Simulation summary

GGA-PBEsol predicts that cubic tripotassium bismuthide has a volume of the unit cell of 621.6 Å³ and a number of formula units Z of 4.
PET-OMat-S (machine-learned potential) gives AgCu2In4 [R-3m] a volume of the unit cell (hexagonal axes, Z = 3) of 454.3 Å³.
r2SCAN+rVV10 predicts that PdTiS2 [P3m1] has a volume of the unit cell (Z = 1) of 69.60 Å³.
rev-vdW-DF2 predicts that Hf3Se5Te [R3] has a volume of the unit cell (hexagonal axes, Z = 3) of 713.5 Å³.
vdW-DF3-opt2 predicts that Hf6PtAl2 [P-62m] has a volume of the unit cell of 178.0 Å³, a number of formula units Z of 1 and a volume per atom of 19.78 Å³.
GGA-PBEsol gives Ge2Si5C [Amm2] a volume of the unit cell (Z = 2) of 288.3 Å³.
r²SCAN predicts that IrVO5 [C2/c] has a volume of the unit cell (28 atoms) of 366.5 Å³.
r²SCAN predicts that K2AlF5 (dipotassium pentafluoroaluminate) [P4/mmm] has a volume of the unit cell of 128.5 Å³ and a number of formula units Z of 1.
rev-vdW-DF2 gives SbB7N8 [Cmm2] a volume of the unit cell of 295.2 Å³ and a number of atoms in the cell of 32.
r2SCAN+rVV10 predicts that K4Zn3Sb3 [R3m] has a volume of the unit cell (hexagonal axes, Z = 3) of 1047 Å³ and a volume per atom of 34.90 Å³.
MACE-MPA-0 (machine-learned potential) predicts that Ba2Ca2As2O [I4/mmm] has a volume of the unit cell (Z = 2) of 387.5 Å³.
WC predicts that Rb2KFeF6 [Fm-3m] has a volume of the unit cell of 678.1 Å³ and a number of atoms in the cell of 40.